Calculated properties

[DFT-r2SCAN] Li2Ca2AsP (P-4m2, no. 115): cell volume V = 141.8 Å³, number of formula units Z = 1
[rev-vdW-DF2] Sn2Ge2SSe3 (Pm): conventional cell volume = 197.9 Å³, number of formula units Z = 1, volume per atom = 24.74 Å³
[DFT-HSE06] lithium gallate (Cm, no. 8): conventional cell volume (88 atoms) = 940.7 Å³, volume per atom = 10.69 Å³
[PET-OMat-S (machine-learned potential)] TaNb2N3 (Amm2): volume of the unit cell (12 atoms) = 132.7 Å³
[DFT-PBEsol] Sc5InN6 (C2/m, no. 12): unit cell volume = 272.9 Å³, number of formula units Z = 2
[SevenNet-l3i5 (machine-learned potential)] lithium antimonate (R-3, no. 148): volume of the conventional unit cell (hexagonal axes) = 353.0 Å³, number of formula units Z = 6
[r2SCAN+U+rVV10] dehydrated dioptase (copper metasilicate): unit-cell volume (hexagonal axes) = 1394 Å³, number of atoms in the cell = 90
[AM05] La2AgIn3 (P3m1, no. 156): unit cell volume = 161.1 Å³, number of atoms in the cell = 6
[DFT-r2SCAN] Mg2GeO4 (I4/mmm): unit-cell volume = 143.7 Å³, number of atoms in the cell = 14
[DFT-r2SCAN] CsRbNa2SeS (C2): unit cell volume (24 atoms) = 737.8 Å³
[DFT-PBEsol] BaPt2Cu3 (P6/mmm, no. 191): volume of the unit cell (6 atoms) = 104.0 Å³
[DFT-r2SCAN] LaY2Ge6 (Immm, no. 71): volume of the unit cell (Z = 2) = 400.0 Å³
[DFT-r2SCAN] MoOsB2 (Pmc21): unit cell volume (Z = 2) = 80.72 Å³
[DFT-r2SCAN] Cs8RbAuO (Cmcm, no. 63): conventional cell volume = 3496 Å³, number of formula units Z = 4
[DFT-r2SCAN] K2ScInO4 (P2/m, no. 10): volume of the unit cell = 112.7 Å³, number of formula units Z = 1
[DFT-PBE] Y2FeCo3 (P6_3/mmc, no. 194): volume of the unit cell (12 atoms) = 188.8 Å³
[PET-OMat-S (machine-learned potential)] NpSi3 (P4/mmm, no. 123): unit cell volume = 64.30 Å³, number of formula units Z = 1, volume per atom = 16.08 Å³
[DFT-r2SCAN] 3R-calcium digermanide: unit cell volume (hexagonal axes) = 214.8 Å³, number of atoms in the cell = 9
[DFT-r2SCAN] lithium orthoantimonate (I4/mmm, no. 139): cell volume (16 atoms) = 145.1 Å³
[DFT-PBEsol] CsI2 (C2/m, no. 12): volume of the conventional unit cell = 623.8 Å³, number of atoms in the cell = 12
[DFT-r2SCAN] SrY4Zn5 (P4/mmm): unit cell volume (Z = 1) = 237.4 Å³, volume per atom = 23.74 Å³
[DFT-r2SCAN] YAl2N3 (Imm2, no. 44): cell volume (Z = 2) = 150.7 Å³
[DFT-r2SCAN] In6AlN7 (R3m, no. 160): conventional cell volume (hexagonal axes, 42 atoms) = 623.8 Å³
[DFT-PBEsol] LaPdInGa2 (I-4m2, no. 119): cell volume V (10 atoms) = 204.3 Å³
[r2SCAN+rVV10] HfNbTe4 (P2/m, no. 10): cell volume V = 172.3 Å³, number of formula units Z = 1
[r2SCAN+U] Ni3WO6 (R3): unit-cell volume (hexagonal axes, Z = 3) = 309.9 Å³
[vdW-DF3-opt2] La2NiZnO6 (C2/m, no. 12): unit cell volume = 231.6 Å³, number of atoms in the cell = 20
[PET-OMAD-S (machine-learned potential)] BSb (F-43m): conventional cell volume = 142.5 Å³, number of atoms in the cell = 8
[DFT-r2SCAN] TiNbB2 (Cmcm, no. 63): volume of the unit cell = 175.5 Å³, number of formula units Z = 4, volume per atom = 10.97 Å³
[DFT-r2SCAN] In (I4/mmm): volume of the unit cell = 52.69 Å³, number of atoms in the cell = 2
[DFT-PBEsol] Pt4PdNi5 (P4/mmm, no. 123): volume of the unit cell (10 atoms) = 128.0 Å³
[PET-OMat-S (machine-learned potential)] Zr3TiBi2P2 (P3m1): cell volume = 171.1 Å³, number of atoms in the cell = 8